{"formula": "Ba2Ag5Sn3", "sg": "Ibam", "case": "(011) surface", "xc": "r2SCAN+rVV10", "surface energy σ [J m-2]": 0.81}
{"formula": "NaY(PO4)F", "sg": "C2/m", "case": "(110) surface, ending in F over O", "xc": "DFT-r2SCAN", "surface energy σ [J m-2]": 0.85}
{"formula": "WVGe4(110)", "sg": "C2/m", "case": "12.2 Å film", "xc": "DFT-PBEsol", "surface energy σ [J m-2]": 1.85}
{"formula": "Ni3Fe4(02-1)", "sg": "P-1", "xc": "DFT-r2SCAN", "surface energy σ [J m-2]": 2.30}
{"formula": "InNi2La2(110)", "sg": "Pbam", "case": "no spin", "xc": "DFT-r2SCAN", "surface energy σ [J m-2]": 0.95}
{"formula": "ZnCd2MgTe4(001)", "sg": "I-4", "xc": "r2SCAN+rVV10", "surface energy σ [J m-2]": 0.55}
{"formula": "Pd4Tm3Ge4(121)", "sg": "Immm", "xc": "DFT-r2SCAN", "surface energy σ [J m-2]": 1.21}
{"formula": "KRb4I5(001)", "sg": "I4/mmm", "case": "18.1 Å film", "xc": "MACE-MPA-0 (machine-learned potential)", "surface energy σ [J m-2]": 0.08}
{"formula": "ZnPdO3", "sg": "C2/m", "case": "(10-3) surface", "xc": "r2SCAN+rVV10", "remark": "may be polar", "surface energy σ [J m-2]": 0.80}
{"formula": "PbMgSe2(11-20)", "sg": "R3m", "case": "6.0 Å film", "xc": "mBEEF", "remark": "doubtful: it includes the strain energy of another functional's geometry", "surface energy σ [J m-2]": 0.32}
{"formula": "Ta2La3N5Se2(103)", "sg": "I4/mmm", "case": "terminated by a half-occupied layer of La, with Se beneath", "xc": "DFT-r2SCAN", "surface energy σ [J m-2]": 1.27}
{"formula": "Ga2Au2Ba(001)", "sg": "I4/mmm", "xc": "r2SCAN+rVV10", "surface energy σ [J m-2]": 0.97}
{"formula": "SnCuLa3Se7(10-10)", "sg": "P6_3", "case": "Se-terminated, with Se and La beneath", "xc": "r2SCAN+rVV10", "surface energy σ [J m-2]": 0.68}
{"formula": "Zr4O(2-1-13)", "sg": "R-3", "xc": "DFT-r2SCAN", "surface energy σ [J m-2]": 1.90}
{"formula": "MgAgAs-type SnAuSc(111)", "xc": "DFT-r2SCAN", "remark": "may be polar", "surface energy σ [J m-2]": 1.35}
{"formula": "NiFeP(101)", "sg": "P4/nmm", "xc": "DFT-r2SCAN", "surface energy σ [J m-2]": 1.50}
{"formula": "Ga3V4Ta(100)", "sg": "Immm", "case": "8.5 Å film", "xc": "DFT-r2SCAN", "surface energy σ [J m-2]": 2.19}
{"formula": "CuHfSc(110)", "sg": "I4mm", "case": "4.4 Å film", "xc": "DFT-r2SCAN", "surface energy σ [J m-2]": 1.46}
{"formula": "Pd8Si2S(110)", "sg": "C2/m", "case": "7.6 Å film", "xc": "TM", "remark": "doubtful: it includes the strain energy of another functional's geometry", "surface energy σ [J m-2]": 1.57}
{"formula": "Rb2Te2", "sg": "P-62m", "case": "(11-22) surface", "xc": "r2SCAN+rVV10", "surface energy σ [J m-2]": 0.29}
{"formula": "BiCa2F(001)", "sg": "P2_1/c", "case": "3.4 Å film", "xc": "DFT-HSE06", "surface energy σ [J m-2]": 0.44}
{"formula": "V2Ba3O8(01-18)", "sg": "R-3m", "xc": "DFT-r2SCAN", "surface energy σ [J m-2]": 0.66}
{"formula": "Bi3InO6", "sg": "Cmc21", "case": "(130) surface", "xc": "DFT-r2SCAN", "surface energy σ [J m-2]": 0.45}
{"formula": "Hf3SiC(001)", "sg": "Cmcm", "xc": "DFT-r2SCAN", "surface energy σ [J m-2]": 2.38}
{"formula": "AgB3O5(201)", "sg": "Pna2_1", "xc": "DFT-r2SCAN", "surface energy σ [J m-2]": 0.79}
{"formula": "CaK2Br4(100)", "sg": "C2/m", "case": "18.3 Å film", "xc": "DFT-PBEsol", "surface energy σ [J m-2]": 0.15}
{"formula": "Zn2CuRu(001)", "sg": "Cmcm", "xc": "DFT-r2SCAN", "surface energy σ [J m-2]": 1.73}
{"formula": "NiEuGe2(001)", "sg": "Cmcm", "case": "NiEuGe2-terminated, with NiEuGe2 beneath", "xc": "DFT-r2SCAN", "surface energy σ [J m-2]": 1.08}
{"formula": "W8Al7CoY8O48(010)", "sg": "P1", "case": "no spin", "xc": "r2SCAN+rVV10", "remark": "may be polar", "surface energy σ [J m-2]": 1.79}
{"formula": "InY2(0001)", "sg": "P6_3/mmc", "xc": "r2SCAN+rVV10", "surface energy σ [J m-2]": 1.33}
{"formula": "CdSrFr2At6(21-30)", "sg": "P-3m1", "xc": "r2SCAN+rVV10", "remark": "perhaps lowered by a distortion", "surface energy σ [J m-2]": 0.16}
{"formula": "Ge2P2Se5(11-23)", "sg": "P-3m1", "xc": "r2SCAN+rVV10", "remark": "perhaps lowered by a distortion", "surface energy σ [J m-2]": 0.27}